Calculated properties

BaZn3B2O6F2 (0001) surface in P-3, terminated by a half layer of Ba over F
functional: r2SCAN meta-GGA
empty surface states below conduction bottom: 0.16 eV
tensile surface stress averaged over directions: -0.3 N/m

ZnGeAsP (010) surface in Cc, terminated by ZnGeAsP over ZnGeAsP
functional: r2SCAN meta-GGA
empty surface states below conduction bottom: 0.54 eV
tensile surface stress averaged over directions: 0.7 N/m